{"formula": "YScPd4Sn2", "sg": "R-3m", "xc": "DFT (PBEsol)", "unit cell volume (hexagonal axes, 24 atoms) [Å³]": 431.9, "volume per atom [Å³]": 18.00}
{"formula": "Pd3Bi2P", "sg": "Cmcm", "xc": "r2SCAN meta-GGA", "cell volume (Z = 4) [Å³]": 502.6, "volume per atom [Å³]": 20.94}
{"formula": "Rb3PbF6", "sg": "P21/c", "xc": "r2SCAN meta-GGA", "unit cell volume [Å³]": 427.4, "number of formula units Z": 2}
{"formula": "wurtzite SiGe", "sg": "P63mc", "xc": "DFT (PBEsol)", "cell volume [Å³]": 84.82, "number of formula units Z": 2}
{"formula": "Ir4Cd3Si", "sg": "I4/mmm", "xc": "r2SCAN+SOC", "cell volume (16 atoms) [Å³]": 249.3, "volume per atom [Å³]": 15.58}
{"formula": "V8Co2O15F5", "sg": "Amm2", "xc": "PBE+U", "cell volume V [Å³]": 651.6, "number of atoms in the cell": 60}
{"formula": "SrSnSb2O8", "sg": "C2/m", "xc": "SevenNet-l3i5 (machine-learned potential)", "cell volume (24 atoms) [Å³]": 394.4, "volume per atom [Å³]": 16.44}
{"formula": "Sr8BiSb2AsBr4", "sg": "Pm", "xc": "HSE06 hybrid DFT", "unit cell volume [Å³]": 586.9, "number of formula units Z": 1}
{"formula": "Sr2Rh3Ag", "sg": "R-3m", "xc": "DFT (PBEsol)", "volume of the unit cell (hexagonal axes) [Å³]": 346.1, "number of formula units Z": 3, "volume per atom [Å³]": 19.23}
{"formula": "YAsO3", "sg": "R3m", "xc": "r2SCAN meta-GGA", "unit-cell volume (hexagonal axes, Z = 3) [Å³]": 260.7}
{"formula": "Na3BaGe3", "sg": "P63/m", "xc": "r2SCAN meta-GGA", "cell volume [Å³]": 420.6, "number of atoms in the cell": 14}
{"formula": "In2AlP2Sb", "sg": "P3m1", "xc": "revPBE+D3(BJ)", "unit cell volume (Z = 1) [Å³]": 155.8}
{"formula": "Cs2TlGaSe6", "sg": "Cm", "xc": "HISS", "volume of the conventional unit cell (20 atoms) [Å³]": 703.0}
{"formula": "RuSn2", "sg": "Fm-3m", "xc": "vdW-DF-C09", "cell volume (12 atoms) [Å³]": 259.3, "volume per atom [Å³]": 21.61}
{"formula": "Ni3BSb", "sg": "Pm-3m", "xc": "r2SCAN meta-GGA", "unit cell volume (Z = 1) [Å³]": 59.95}
{"formula": "TaNbO5", "sg": "P2/m", "xc": "MACE-MPA-0 (machine-learned potential)", "volume of the conventional unit cell [Å³]": 202.2, "number of formula units Z": 2}